crystal, space group, method, result
tetragonal V4CeO12, I41/acd, DFT (r2SCAN), volume of the conventional unit cell (136 atoms) 2093 Å³
AuCu, R-3m, DFT (PBEsol), "volume of the conventional unit cell (hexagonal axes, Z = 3) 86.94 Å³; volume per atom 14.49 Å³"
SrAl2S4, Cccm, DFT (r2SCAN), volume of the conventional unit cell 662.2 Å³; number of atoms in the cell 28; volume per atom 23.65 Å³
trigonal ordered Rb0.5Na0.5ZnBi, P-3m1, DFT (PBEsol), volume of the conventional unit cell 176.3 Å³; number of atoms in the cell 6
Pt3IrAl4, R3, PET-OMat-S (machine-learned potential), "volume of the conventional unit cell (hexagonal axes, Z = 3) 351.7 Å³"
orthorhombic TiBa2S4, Pnma, r²SCAN+rVV10, volume of the conventional unit cell 763.0 Å³; number of atoms in the cell 28
CsCl-type CsF, Pm-3m, r²SCAN+rVV10, volume of the conventional unit cell 46.52 Å³; number of atoms in the cell 2
hexagonal ordered BiIn0.5Ga0.5O3, P-6m2, DFT (PBEsol), volume of the conventional unit cell 143.5 Å³; number of atoms in the cell 10; volume per atom 14.35 Å³
Ge, P43212, PET-MAD-S 1.6 (machine-learned potential), volume of the conventional unit cell 250.2 Å³; number of atoms in the cell 12
tetragonal AuAgY2, P4/mmm, DFT (r2SCAN), volume of the conventional unit cell (Z = 1) 93.40 Å³
Sc2GaBi, Cmcm, DFT (r2SCAN), volume of the conventional unit cell 377.6 Å³; number of formula units Z 4; volume per atom 23.60 Å³
tetragonal Ti2Si2Se, P4/nmm, DFT (r2SCAN), volume of the conventional unit cell 171.1 Å³; number of formula units Z 2
GaAl2N3, I-4m2, DFT (r2SCAN), volume of the conventional unit cell (Z = 2) 128.9 Å³
tetragonal NbHf2Sr3O9, P4/mmm, DFT (r2SCAN), volume of the conventional unit cell 204.4 Å³; number of atoms in the cell 15
tetragonal Pd2SrGe2, I4/mmm, PET-OMAD-S (machine-learned potential), volume of the conventional unit cell (Z = 2) 193.9 Å³
orthorhombic LuLaSe2F2, Amm2, hybrid DFT (HSE06), volume of the conventional unit cell (Z = 2) 286.7 Å³
Y2Ge3N4, I-4m2, DFT (r2SCAN), volume of the conventional unit cell (18 atoms) 252.7 Å³
monoclinic Th2LiNa3S6, C2/m, DFT (r2SCAN), volume of the conventional unit cell 571.0 Å³; number of formula units Z 2; volume per atom 23.79 Å³
monoclinic Pd7Te3, C2/m, DFT (r2SCAN), volume of the conventional unit cell (Z = 2) 358.4 Å³
orthorhombic Al2MnO4, Pnma, r²SCAN+U, volume of the conventional unit cell (Z = 4) 294.6 Å³; volume per atom 10.52 Å³
Sc2NiPd, P4/mmm, DFT (r2SCAN), volume of the conventional unit cell 66.84 Å³; number of formula units Z 1
tetragonal Ga4InAgS4Se4, P-42m, DFT (PBEsol), volume of the conventional unit cell (14 atoms) 326.9 Å³
tetragonal Au2CuO4, I41/a, r²SCAN+U+rVV10, volume of the conventional unit cell 330.4 Å³; number of atoms in the cell 28
tetragonal Be7PtIr4, P4/mmm, DFT (PBE), volume of the conventional unit cell (12 atoms) 127.3 Å³
hexagonal AgMg4Y, P-62m, DFT (r2SCAN), volume of the conventional unit cell (18 atoms) 410.4 Å³; volume per atom 22.80 Å³
monoclinic TaCs2ClF6, C2/m, DFT (r2SCAN), volume of the conventional unit cell (Z = 2) 454.0 Å³
monoclinic Fe2MnPb8F24, P21/c, r²SCAN+U, volume of the conventional unit cell (Z = 2) 1030 Å³; volume per atom 14.71 Å³
rocksalt CaS, -, PET-MAD-S 1.6 (machine-learned potential), volume of the conventional unit cell (Z = 4) 185.8 Å³
RbAuS2, Cmcm, DFT (r2SCAN), volume of the conventional unit cell (16 atoms) 552.9 Å³; volume per atom 34.55 Å³
monoclinic ordered YSi0.75Ge1.25, C2, hybrid DFT (HSE06), volume of the conventional unit cell (24 atoms) 497.3 Å³
HfZr5, P-62m, DFT (r2SCAN), volume of the conventional unit cell (Z = 1) 139.9 Å³; volume per atom 23.31 Å³
Heusler ZrAu2In, Fm-3m, DFT (PBEsol), volume of the conventional unit cell 303.1 Å³; number of atoms in the cell 16; volume per atom 18.94 Å³